tetragonal Sc3Co2Al (space group P4/mmm) by DFT (r2SCAN) → bulk modulus 92 GPa
monoclinic NbVIr2Sn2 (space group Pm), 119Sn Mössbauer spectrum by DFT (r2SCAN) → site-averaged isomer shift δIS (CaSnO3 or SnO2 reference) 1.38 mm/s
tetragonal Mn4IrPd3(112) slab (space group P4mm) by DFT (r2SCAN) → surface energy 1.70 J m⁻²
film of As2Se3(010) (P21/c) on BeS(110) (F-43m) by r2SCAN+rVV10 → W_sep 0.24 J m⁻², d_min (film–substrate) 3.23 Å, interface dipole potential step ΔV -0.10 eV
Ag2GaSbS4 (space group Pmn21) by hybrid DFT (HSE06) → theoretical lowest direct bandgap 2.30 eV, theoretical energy gap including spin-orbit interaction 1.99 eV, theoretical lowest direct bandgap including spin-orbit interaction 2.27 eV
orthorhombic SrZnOS (space group Cmc21) by hybrid DFT (HSE06) → high-frequency dielectric constant 4.05, real part of the refractive index 2.01, birefringence 0.144, reflectance in the transparent region below the gap 0.113, electronic polarizability 9.38 Å³ per formula unit
monoclinic Y(SeO3)2 (space group P21/c) by DFT (r2SCAN) → b-axis electron effective mass 5.2 m_0, electron effective mass at 11° from c* 11 m_0, electron effective mass me* at 11° from a 37 m_0
orthorhombic Cu2AlS3(011) slab (space group Imm2), top layer S, then Cu, S and Al by DFT (r2SCAN) → work function Φ 5.41 eV
orthorhombic MnScAlS4 (space group Imma) by DFT (r2SCAN) → electron band mass 0.55 m_0
film of WSe2(0001) (P63/mmc) on Ge4As2Te7(0001) (R-3m) by r2SCAN+rVV10 → W_sep 0.293 J m⁻², d_min (film–substrate) 3.64 Å, interface dipole potential step ΔV -0.00228 eV
HfTi2Ni4Sb4 (space group I-42m), (001) surface, ending in half a plane of Ni over Sb and, on the other side, ending in half a plane of Ni over HfSb2 by DFT (r2SCAN) → mean surface energy γ 1.72 J m⁻², mean direction-averaged surface stress (tensile positive) 0.9 N/m
Si0.6La0.4O1.8 glass by r2SCAN+rVV10 (remark: a learned potential made the glass; this method failed its lab check; its conductivities tend to be low) → thermal conductivity (Allen-Feldman, 600 K) 0.738 W/mK
monoclinic Na3Sn2TaSe6 (space group C2/m) by r2SCAN+rVV10 → average Bader volume per Na atom 9.6 Å3, average Bader volume per Sn atom 22.0 Å3, average Bader volume per Ta atom 14.0 Å3, average Bader volume per Se atom 34.2 Å3
tetragonal MnGe2O6 (space group P42/mnm), calculated at 300 K by r2SCAN+U → third- to second-order force ratio F3/F2 in percent at classical thermal displacements 12, % of heat-carrying phonon scattering from 4ph processes 3, off-diagonal contribution to lattice thermal conductivity in percent 1
tetragonal ordered Hf0.5Zr0.5Al3 (space group I4/mmm), spin-orbit: if heavy by the Boltzmann equation for a metal (r2SCAN, scaled by Ziman's formula, with PBEsol's spin-orbit correction) → ρph(77 K) from Ziman's formula (r2SCAN, with any SOC correction) 1.41 uOhm cm
orthorhombic Mg2OSe (space group Pmmn), oxygen vacancy defect, optimal growth conditions for forming the defect by r2SCAN with HSE06 band edges (remark: further charges may be stable) → defect formation energy at the valence band maximum (q = +2) -1.98 eV, defect formation energy at the valence band maximum (q = +1) -0.87 eV, defect formation energy at the valence band maximum (q = 0) 0.98 eV